Q: What does DFT-r2SCAN give for hexagonal I3N3Ni2Sc2 in P-6m2, hexagonal (remark: another spin order may be lower)?
A: The total magnetic moment is 3.27 μB/formula unit.

Task: estimate the DFT-r2SCAN result for Au2SbS2 in C2/m.
Answer: magnetic moment per formula unit 0.00 μB

Task: estimate the DFT-r2SCAN result for Mg2Ir in I4/mmm.
Answer: magnetic moment 0.00 μB per formula unit

Q: What does DFT-PBE give for cubic GaNdO3 in Pm-3m, cubic (remark: doubtful; another spin order may be lower)?
A: The magnetic moment is 3.0 μB per formula unit.

Task: estimate the DFT (LDA) result for tetragonal Co4MnNi3 in P-4m2, tetragonal (remark: another spin order may be lower).
Answer: magnetic moment per formula unit 10.68 μB

Q: What does DFT-r2SCAN give for orthorhombic Ni14RhZn in Amm2, orthorhombic?
A: The total magnetic moment is 10.25 μB per formula unit.

Q: What does optB88-vdW give for monoclinic FeIr3 in P2/m, monoclinic?
A: The total magnetic moment is 0.00 μB/formula unit.

Q: What does DFT-PBEsol give for marcasite-type FeSe2 in Pnnm?
A: The magnetic moment is 0.00 μB/formula unit.